Simulation summary

DFT-HSE06 gives Nd on Na's site in Rb2NaAl6F21 in C2 (remark: further charges may be stable; By its imaginary polar vibration the perfect crystal would distort at 0 K, and these numbers are for the undistorted form; 4f levels left out) a transition level ε(2+/+) measured from the VBM of 7.73 eV and a transition level ε(2+/+) measured down from the CBM of 1.84 eV.
DFT-HSE06 gives a native chlorine interstitial (Clᵢ) in PbFCl-type SrClF a transition level ε(+/-) measured from the VBM of 2.53 eV and a transition level ε(+/-) measured down from the CBM of 4.84 eV.
r2SCAN with HSE06 band edges predicts that interstitial O in Y2O2Te in I4/mmm (remark: further charges may be stable) has a transition level ε(0/2-) measured from the VBM of 0.93 eV and a transition level ε(0/2-) measured down from the CBM of 0.72 eV.
DD-RSH-CAM gives a sulfur vacancy (VS) in BaBiBS₄ in C2/m (lattice site 4i, frac. coords [0.34, 0, 0.95]) (remark: further charges may be stable) a transition level ε(2+/0) measured from the VBM of 2.06 eV, a transition level ε(2+/0) measured down from the CBM of 1.21 eV, a transition level ε(0/2-) measured from the VBM of 2.12 eV and a transition level ε(0/2-) measured down from the CBM of 1.14 eV.
r2SCAN with HSE06 band edges gives Si vacancy in chalcopyrite ZnSiAs2 in I-42d (remark: further charges may be stable) a transition level ε(2+/+) measured from the VBM of 0.14 eV, a transition level ε(2+/+) measured down from the CBM of 1.63 eV, a transition level ε(+/0) measured from the VBM of 0.42 eV, a transition level ε(+/0) measured down from the CBM of 1.34 eV, a transition level ε(0/2-) measured from the VBM of 1.05 eV and a transition level ε(0/2-) measured down from the CBM of 0.72 eV.
r2SCAN with HSE06 band edges gives O on F's site in DyOF in R-3m (remark: 4f levels left out) a transition level ε(2+/+) measured from the VBM of 0.56 eV, a transition level ε(2+/+) measured down from the CBM of 6.10 eV, a transition level ε(+/-) measured from the VBM of 1.38 eV and a transition level ε(+/-) measured down from the CBM of 5.29 eV.
DFT-HSE06 gives a magnesium atom occupying an indium lattice site (MgIn) in luzonite-type InGa₃As₄ a transition level ε(0/-) measured from the VBM of 0.03 eV and a transition level ε(0/-) measured down from the CBM of 0.97 eV.
DFT-r2SCAN predicts that the boron–iron complex (B_Si–Feᵢ) in Si has a transition level ε(+/0) measured from the VBM of -0.12 eV.
DFT-HSE06 predicts that Mg at the Sm position in β-Mo2SmRbO8 (remark: 4f levels left out) has a transition level ε(+/0) measured from the VBM of 0.75 eV, a transition level ε(+/0) measured down from the CBM of 4.36 eV, a transition level ε(0/-) measured from the VBM of 1.16 eV and a transition level ε(0/-) measured down from the CBM of 3.95 eV.
r2SCAN+rVV10 with HSE06 band edges gives a selenium vacancy (VSe) in Mg₂TeSe in I4̄2d (remark: further charges may be stable) a transition level ε(2+/0) measured from the VBM of 1.51 eV, a transition level ε(2+/0) measured down from the CBM of 1.76 eV, a transition level ε(0/-) measured from the VBM of 3.05 eV and a transition level ε(0/-) measured down from the CBM of 0.22 eV.
r2SCAN+rVV10 with HSE06 band edges predicts that interstitial Bi in KBiS2 in R-3m (remark: further charges may be stable) has a transition level ε(3+/+) measured from the VBM of 0.94 eV and a transition level ε(3+/+) measured down from the CBM of 1.19 eV.
DFT-HSE06 gives antisite silver on the zinc sublattice (AgZn) in kesterite-type Ag₂ZnGeS₄ a transition level ε(0/-) measured from the VBM of 0.50 eV and a transition level ε(0/-) measured down from the CBM of 1.65 eV.
DFT-HSE06 gives a carbon atom occupying an arsenic lattice site (CAs) in CdSnAsP in I2₁2₁2₁ a transition level ε(0/-) measured from the VBM of 0.03 eV and a transition level ε(0/-) measured down from the CBM of 0.72 eV.
r2SCAN with HSE06 band edges gives a nitrogen atom occupying an oxygen lattice site (NO) in SrCa₃Hf₄O₁₂ (strontium calcium hafnium oxide) in Pm (Wyck. 2c, x/a = 0.69, y/b = 0.31, z/c = 0.66) (remark: further charges may be stable) a transition level ε(3+/2+) measured from the VBM of 1.51 eV, a transition level ε(3+/2+) measured down from the CBM of 4.56 eV, a transition level ε(2+/+) measured from the VBM of 1.52 eV, a transition level ε(2+/+) measured down from the CBM of 4.55 eV, a transition level ε(+/0) measured from the VBM of 1.77 eV and a transition level ε(+/0) measured down from the CBM of 4.29 eV.
DFT-HSE06 predicts that Cl vacancy in Mg2BrCl3 in R-3m (remark: further charges may be stable) has a transition level ε(+/0) measured from the VBM of 4.57 eV, a transition level ε(+/0) measured down from the CBM of 1.95 eV, a transition level ε(0/-) measured from the VBM of 4.94 eV and a transition level ε(0/-) measured down from the CBM of 1.58 eV.
DFT-HSE06 predicts that interstitial H in CaAs2O6 in P-31m has a transition level ε(+/-) measured from the VBM of 4.80 eV and a transition level ε(+/-) measured down from the CBM of 0.91 eV.